Simulation summary

trigonal Al2CuAg3 in P3m1 by r2SCAN => ρλ figure of merit for c-axis transport 12.17 10⁻¹⁶ Ω m²
monoclinic CoZnSi2O6 in C2/c by r2SCAN+U => constant-volume specific heat capacity at 298 K 0.605 kJ/(kg K)
Na3IrCl7 in Cm by HSE06 => calculated band gap 1.31 eV
triclinic C7H3Cl2NO4 in P-1 by r2SCAN+rVV10 => elastic constant C45 -5.8 GPa, elastic constant C46 -2.3 GPa, elastic constant C56 2.1 GPa
tetragonal CuHfGe in P4/nmm by PBEsol => ΔEf -0.57 eV per atom
cubic Bi2Sn2O7 (110) with a pyrochlore-type La2Zr2O7 (110) overlayer by r2SCAN+rVV10 => W_sep 2.59 J m-2, minimum interfacial distance 2.04 angstrom, interfacial dipole energy -1.22 eV
amorphous Ge35Si26Se39 by r2SCAN+rVV10 (remark: a learned potential made the glass) => density 4.114 g/cc, Young's modulus 42.537 GPa, mean coordination number ⟨r⟩ 3.187, average bond length 2.402 angstrom, formation energy E_f -0.090 eV per atom
bixbyite Y2O3, substitutional H impurity at the O site (H_O), Δμ at the growth limit of lowest defect ΔHf by r2SCAN with HSE06 band edges => defect formation energy E^f for a mid-gap Fermi level -1.16 eV